| crystal | symmetry | theory | result |
|---|---|---|---|
| NaNd2FeO6 | Cm, no. 8 | r²SCAN+U | volume of the conventional unit cell (Z = 4) 608.4 Å³ |
| Bi2ScGaO6 | R3, no. 146 | r²SCAN | volume of the conventional unit cell (hexagonal axes, 30 atoms) 388.2 Å³ |
| Ti4RhAg | P4/mmm, no. 123 | r²SCAN+SOC | volume of the conventional unit cell 97.42 Å³; number of atoms in the cell 6 |
| InGaTe2 | I-42d, no. 122 | r²SCAN+rVV10 | volume of the conventional unit cell 518.7 Å³; number of formula units Z 4; volume per atom 32.42 Å³ |
| CsSbP2O7 | P312, no. 149 | r²SCAN | volume of the conventional unit cell (11 atoms) 178.9 Å³ |
| BaTiS4 | C2/c, no. 15 | PBEsol | volume of the conventional unit cell (24 atoms) 641.6 Å³ |
| Zn4Ti3Ge3O16 | P-1, no. 2 | r²SCAN | volume of the conventional unit cell (26 atoms) 283.7 Å³; volume per atom 10.91 Å³ |
| SrMg2InAl | I4mm, no. 107 | PET-OMAD-S (machine-learned potential) | volume of the conventional unit cell 261.3 Å³; number of formula units Z 2; volume per atom 26.13 Å³ |